Sc2BeZn3 (space group R-3m) / DFT (r2SCAN) / ρ 5.23 g/cm^3 / decomposition energy (negative if stable) 64 meV/atom / cohesive energy of the solid 3.01 eV per atom / N(E$_{F}$) 0.65 per eV per atom
PtNi$_{2}$Fe (space group Pmmm) / DFT-PBEsol / ρ 12.81 g/cm^3 / average nearest-neighbour interatomic distance 2.496 angstrom / lattice parameter a 2.600 angstrom / cell parameter along the b axis 3.518 angstrom / c-axis lattice parameter 5.219 angstrom / average distance from the Ni site to its 12 nearest neighbors 2.567 angstrom
AgF2 (space group Cmce) / r2SCAN+rVV10 / ρ 5.95 g/cm^3 / cohesive energy of the solid 2.99 eV per atom [measured: AgF2 (orthorhombic, Pbca): density 5.942 g/cm³]
Ca2TeCl2 (space group P-3m1) / r2SCAN+rVV10 / ρ 3.35 g/cm^3 / decomposition energy (negative if stable) 31 meV/atom / cohesive energy of the solid 4.34 eV per atom
Li2BaO2 (space group C2/m) / DFT (r2SCAN) / ρ 4.15 g/cm^3 / cohesive energy of the solid 4.32 eV per atom
SbOF (space group Pbcm) / r2SCAN+D4 / ρ 5.12 g/cm^3 / decomposition energy (negative if stable) 53 meV/atom
YMgPdGe2 (space group I-4m2) / DFT (r2SCAN) / ρ 6.44 g/cm^3 / cohesive energy of the solid 4.30 eV per atom / N(E$_{F}$) 0.22 per eV per atom
InMoTi$_{2}$ (space group F$\bar{4}$3m) / DFT (r2SCAN) / ρ 7.20 g/cm^3 / cohesive energy of the solid 4.34 eV per atom / N(E$_{F}$) 0.81 per eV per atom
TlSrP (space group P6$_{3}$/mmc) / DFT (r2SCAN) / ρ 6.44 g/cm^3 / decomposition energy (negative if stable) 349 meV/atom / cohesive energy of the solid 2.91 eV per atom / N(E$_{F}$) 0.11 per eV per atom
CuFe$_{2}$Ge$_{2}$ (space group Pmma) / DFT (r2SCAN) / ρ 7.88 g/cm^3 / decomposition energy (negative if stable) 52 meV/atom / cohesive energy of the solid 4.19 eV per atom / N(E$_{F}$) 0.28 per eV per atom
NaYPt2Sb2 (space group P63/mmc) / DFT (r2SCAN) / ρ 8.94 g/cm^3 / cohesive energy of the solid 4.46 eV per atom / N(E$_{F}$) 0.622 per eV per atom
MnMgTe$_{2}$ (space group Pnnm) / r2SCAN+rVV10 / ρ 5.51 g/cm^3 / decomposition energy (negative if stable) 31 meV/atom / cohesive energy of the solid 3.33 eV per atom